According to MS0, trigonal Sn$_2$CaS$_3$ in P$\bar{3}$m1, no. 164 has a unit-cell volume (6 atoms) of 147.6 Å³.

According to HSEsol, Sr2ZnWO6 in C2/m has a unit-cell volume (Z = 2) of 243.2 Å³ and a volume per atom of 12.16 Å³.